Simulation summary

- Al$_{2}$Cu$_{2}$Se$_{3}$S (#5): r2SCAN refractive index for light polarized along the b axis 2.591